Calculated properties

MnZr(AsO4)2 (I-4m2) / r2SCAN+U / Zr quadrupolar coupling constant C_Q (absolute value) 1.47 MHz / maximum zirconium nuclear quadrupole resonance (NQR) frequency 0.441 MHz